Simulation summary

When a sheet of ScSbSe3 in P21/m (2 layers) is calculated with HSE06+D3, the surface ionisation energy is 5.6 eV.
We ran HSE06 hybrid DFT on a (110) slab of Rb2HgSnTe4 in I-42m (terminated by half a layer of Rb over Te, from the bulk band edges) and found that its surface ionisation energy is 3.7 eV.
When a (001) slab of ordered Ge0.3125Si0.6875 in Cm (terminated by half a layer of Ge over Ge and Ge, from the bulk band edges) is calculated with HSE06 hybrid DFT, the surface ionisation energy is 4.9 eV.
When a (100) slab of BaCuPS4 in I-4 (10.1-Å-thick slab) is calculated with AM05, the surface ionisation energy is 4.9 eV.
We ran HSE06 hybrid DFT on a (101) slab of Cd2GeSiP4 in I-4 (terminated by half a layer of P over Cd, from the bulk band edges) and found that its surface ionisation energy is 5.2 eV.
When the (010) surface of SrGaTaO5 in C2/c (9.2 Å film) is calculated with r2SCAN meta-GGA, the surface ionisation energy is 5.8 eV.
We ran r2SCAN meta-GGA on a (001) slab of LaY15O24 in C2 (terminated by YO2 over O, 2 Y, YO3 and YO2, from the bulk band edges) and found that its surface ionisation energy is 5.3 eV.
We ran r2SCAN meta-GGA on a (101) slab of Pb2PtO6 in Pnnm and found that its surface ionisation energy is 6.6 eV.
When a (110) slab of Ba3Ca2Si2N6 in C2/c (terminated by N over Ba, from the bulk band edges) is calculated with r2SCAN meta-GGA, the surface ionisation energy is 2.2 eV.
We ran HSE06 hybrid DFT on the (0001) surface of Bi6SiTe10 in R-3m (ending in Te over Bi, Te, Bi, Te, Te, Bi, Te and Si, from the bulk band edges) and found that its surface ionisation energy is 5.2 eV.
We ran r2SCAN meta-GGA on a (01-11) slab of Ba3HfSn2O9 in P-3m1 (terminated by HfSn2O6 over Ba3O3, from the bulk band edges) and found that its surface ionisation energy is 6.0 eV.
When the (100) surface of KCrV2O7 in P2/c (ending in half a plane of K over O, from the bulk band edges) is calculated with HSE06 hybrid DFT, the surface ionisation energy is 5.3 eV.
When a (130) slab of 6H-perovskite Ba3BiRu2O9 (terminated by half a layer of O over Ba3BiRu2O3, from the bulk band edges) is calculated with r2SCAN meta-GGA, the surface ionisation energy is 4.6 eV.
We ran r²SCAN+SOC on the (001) surface of CsC2N5 in C2/c (15.0 Å film) and found that its surface ionisation energy is 6.8 eV.
We ran HSE06 hybrid DFT on a (11-1) slab of AgInSeS in Cc (terminated by Ag over S, from the bulk band edges) and found that its surface ionisation energy is 6.0 eV.
We ran r2SCAN meta-GGA on a (100) slab of TiGeO4 in Cmmm (terminated by O over TiGeO2, from the bulk band edges) and found that its surface ionisation energy is 7.8 eV.